Simulation summary

Formula, Symmetry, System, Functional, Result
In₂Te₄Zn, I4̄, p-type carriers, r²SCAN with spin–orbit coupling, "S (600 K, doping 1e+18 cm⁻³) 565 μV/K; S (600 K, doping 1e+19 cm⁻³) 370 μV/K; S (600 K, doping 1e+20 cm⁻³) 189 μV/K; S (600 K, doping 1e+21 cm⁻³) 67 μV/K"
Nb₂Sc, I4/mmm, -, r²SCAN, D(E_F) 1.03 per eV per atom
Cr2Ni9Rh, P4/mmm, -, r²SCAN, imaginary part of the interband dielectric function at 3 eV 16; imaginary part of the interband dielectric function at 5 eV 5.6
sulvanite-type Cu₃S₄Ta, -, F-on-S substitution (FS), r²SCAN with HSE06 band edges, "zero-phonon line (ZPL) for hole capture at q = 0 2.01 eV; reorganisation energy λ for hole capture by a centre of charge 0 0.50 eV; mean phonon energy E_ph for capture of a hole by the 0 charge state 25 meV; lower bound on the Huang–Rhys factor S for hole capture in charge state 0 20.3; classical NMP hole-capture barrier (initial charge state 0) 1.14 eV; E_em (radiative h⁺ capture, initial charge 0) 1.51 eV"